Calculated properties

When Ca2Hf3O8 (C2/m) is calculated with PBE0, the magnetic moment is 0.00 μB per formula unit.
When FeO (iron(II) oxide) (C2/c, No. 15) is calculated with r2SCAN+U, the magnetic moment is 0.00 μB per formula unit.
We ran vdW-DF3-opt2 on S1 Ta2 (P4/nmm, No. 129) and found that its magnetic moment is 0.00 μB per formula unit.
We ran r2SCAN+rVV10 on Gd1 I2 O4 Re1 (I$\bar{4}$m2, No. 119) and found that its magnetic moment is 0.00 μB per formula unit.
When Co3 Fe1 (P$\bar{6}$m2, No. 187) is calculated with HSE06, the magnetic moment is 8.79 μB per formula unit.
When C2 K2 Pd1 (P$\bar{3}$m1, No. 164) is calculated with r²SCAN, the magnetic moment is 0.00 μB per formula unit.
When Mg1 Nd3 O1 (Pm$\bar{3}$m, No. 221) is calculated with r2SCAN+rVV10 (remark: 4f moments left out), the magnetic moment is 0.00 μB per formula unit.
When Be1 Fe1 Ge1 (I4mm, No. 107) is calculated with r²SCAN, the magnetic moment is 0.00 μB per formula unit.
When Cr3 Fe3 Sn2 (P$\bar{6}$m2, No. 187) is calculated with WC (remark: another spin order may be lower), the magnetic moment is 7.10 μB per formula unit.
When Mn1 Pt2 (Immm, No. 71) is calculated with r2SCAN+SOC (remark: not the ground state), the magnetic moment is 4.21 μB per formula unit.
We ran r²SCAN on Al2 Be1 S4 (Fd$\bar{3}$m, No. 227) and found that its magnetic moment is 0.00 μB per formula unit.
When CsCl-type cobalt monosilicide (Pm$\bar{3}$m, No. 221) is calculated with OFR2, the magnetic moment is 0.70 μB per formula unit.
When Ba6 Ge1 O8 (Fm$\bar{3}$m, No. 225) is calculated with r²SCAN, the magnetic moment is 0.00 μB per formula unit.
When As1 Fe1 Pt1 (P$\bar{6}$2m, No. 189) is calculated with PBE (remark: another spin order may be lower), the magnetic moment is 2.88 μB per formula unit.
We ran r2SCAN+SOC on KCrS$_2$ (potassium chromium disulfide) (P$\bar{3}$m1, No. 164) (remark: another spin order may be lower) and found that its magnetic moment is 3.00 μB per formula unit.
When Mn2O3 (Pbca) is calculated with optB88-vdW (remark: in its own antiferromagnetic order), the magnetic moment is 0.00 μB per formula unit.
We ran r2SCAN+rVV10 on (H$_3$O)NO$_3$ (nitric acid monohydrate) (R$\bar{3}$, No. 148) and found that its magnetic moment is 0.00 μB per formula unit.
When Be1 Ca1 Si1 (P6$_3$/mmc, No. 194) is calculated with r²SCAN, the magnetic moment is 0.00 μB per formula unit.
We ran r²SCAN on Ca$_2$SiO$_4$ (dicalcium silicate) (Pna2$_1$, No. 33) and found that its magnetic moment is 0.00 μB per formula unit.
When Fe1 Mn1 O7 Sr3 (Cmcm, No. 63) is calculated with HSE12s (remark: not the ground state), the magnetic moment is 7.00 μB per formula unit.
We ran r²SCAN on Ge1 N1 V3 (Cmcm, No. 63) and found that its magnetic moment is 0.00 μB per formula unit.
When Cu2O (Pn-3m) is calculated with HSE06, the magnetic moment is 0.00 μB per formula unit.
We ran r²SCAN on Ti2InN (R-3m) and found that its magnetic moment is 0.00 μB per formula unit.
We ran r²SCAN on Ag2 Fe1 Ni1 Zn4 (P4/mmm, No. 123) (remark: another spin order may be lower) and found that its magnetic moment is 2.44 μB per formula unit.
When Ga2 In6 Mn1 (P$\bar{6}$2m, No. 189) is calculated with HSE06 (remark: another spin order may be lower), the magnetic moment is 4.08 μB per formula unit.
We ran PBE on Cl2 N2 Ti1 Zr1 (Pmm2, No. 25) and found that its magnetic moment is 0.00 μB per formula unit.
We ran LDA+U+SOC on GdYPd6In (P3m1) (remark: another spin order may be lower) and found that its magnetic moment is 7.09 μB per formula unit.
When Co1 Pt1 Zn6 (Fmmm, No. 69) is calculated with r²SCAN, the magnetic moment is 0.00 μB per formula unit.
When LuTaO$_4$ (lutetium tantalate) (I4$_1$/amd, No. 141) is calculated with r²SCAN, the magnetic moment is 0.00 μB per formula unit.
When F7 Sc1 Zr1 (P4$_2$nm, No. 102) is calculated with PBEsol, the magnetic moment is 0.00 μB per formula unit.
We ran WC on NaCl-type iron mononitride (remark: not the ground state) and found that its magnetic moment is 1.80 μB per formula unit.
We ran r²SCAN on Cu4 In2 Sn1 (Cmcm, No. 63) and found that its magnetic moment is 0.00 μB per formula unit.